Crystal & Symmetry & Functional & Remark & Net magnetic moment [μB per formula unit] \\
\hline
SrO2 & P63/mmc & r2SCAN meta-GGA & - & 0.00 \\
Hf2CI2 & P21/m & r²SCAN+rVV10 & - & 0.00 \\
BiTi2O5 & Pbam & r²SCAN+U+rVV10 & - & 0.00 \\
Zr5TiO2 & P21 & r2SCAN meta-GGA & - & 0.00 \\
Mo3Mn3N & Fd-3m & r2SCAN meta-GGA & - & 2.46 \\
Cu2ScInO4 & P2/m & r2SCAN meta-GGA & - & 0.00 \\
YTiIr & P4/nmm & GGA-PBE & - & 0.00 \\
szomolnokite (FeSO4·H2O) & C2/c & RPBE & in its own antiferromagnetic order & 0.00 \\